According to r²SCAN, HfTiRh (I4mm) has a unit cell volume of 101.4 Å³ and a number of atoms in the cell of 6.